Computed values

[PBEsol] lanthanum vanadium manganese phosphide LaVMnP₂ (I4̄m2): unit cell volume (Z = 2) = 166.5 Å³, volume per atom = 16.65 Å³
[r²SCAN+SOC] Ti-Nb-Bi compound TiNbBi (P4/nmm): conventional cell volume = 118.3 Å³, number of atoms in the cell = 6
[SevenNet-l3i5+D3(BJ) (machine-learned potential)] AuClCs₃I₂Rb (Pm): volume of the conventional unit cell = 384.9 Å³, number of atoms in the cell = 8
[AM05] potassium silver antimonide KAg₂Sb (Fm3̄m): cell volume (16 atoms) = 365.2 Å³
[r2SCAN] MgSe₃TeZn₃ (Pm): unit cell volume (8 atoms) = 200.5 Å³, volume per atom = 25.07 Å³
[HSE06] AgCdGaSe₂Te (Cc): cell volume V = 677.1 Å³, number of atoms in the cell = 24
[r2SCAN] Zr-Mo compound Zr₃Mo (Imm2): unit cell volume (Z = 2) = 168.7 Å³
[HSE06] CaCdSi2P4 (Pc): unit cell volume (16 atoms) = 358.7 Å³
[PET-OMat-S (machine-learned potential)] Ba-Zn-Cd compound Ba₅Zn₃Cd₃ (P6̄m2): volume of the conventional unit cell = 386.0 Å³, number of atoms in the cell = 11
[PET-OMat-S (machine-learned potential)] half-Heusler LuPdSb (F4̄3m): volume of the conventional unit cell = 277.1 Å³, number of atoms in the cell = 12
[Stillinger-Weber (force field)] mercury sulfide (HgS) (P4₂/mnm): volume of the unit cell (Z = 4) = 216.8 Å³
[HSEsol] silver gold bromide AgAuBr₄ (P1̄): unit cell volume (6 atoms) = 183.7 Å³
[LDA] Ga2TeSe (R3m): unit-cell volume (hexagonal axes, 12 atoms) = 317.9 Å³, volume per atom = 26.49 Å³
[r²SCANh] Ti4Sn11WO32 (Fmm2): conventional cell volume = 2216 Å³, number of atoms in the cell = 192
[revPBE+D3] orthorhombic BaBr2 (Pnma): unit cell volume = 406.1 Å³, number of atoms in the cell = 12, volume per atom = 33.84 Å³
[PBEsol] Sc-Pd-Zn compound Sc₂PdZn (Immm): conventional cell volume = 141.7 Å³, number of formula units Z = 2
[vdW-DF-C09] Cd3Hg2STe4 (R3m): unit cell volume (hexagonal axes) = 983.0 Å³, number of atoms in the cell = 30, volume per atom = 32.77 Å³
[r²SCAN+rVV10] AsSbSn₃ (C2/c): conventional cell volume (40 atoms) = 1085 Å³
[LDA+U] rutile manganese(II) fluoride (P4₂/mnm): unit cell volume = 75.19 Å³, number of formula units Z = 2
[MN15] yttrium gallium nitride YGaN₂ (P3̄m1): cell volume = 140.9 Å³, number of atoms in the cell = 12
[HSE06] Ru-Cu-Al compound Ru₂CuAl₆ (P3̄m1): cell volume V (9 atoms) = 146.8 Å³
[r²SCAN+rVV10] AsB₂N (P6̄m2): volume of the conventional unit cell (Z = 1) = 54.06 Å³
[PET-MAD-S 1.6 (machine-learned potential)] magnesium chromate (MgCrO₄) (I4₁/amd): cell volume (24 atoms) = 269.3 Å³, volume per atom = 11.22 Å³
[r2SCAN] Dy2O2S (P63/mmc): unit cell volume = 164.1 Å³, number of atoms in the cell = 10, volume per atom = 16.41 Å³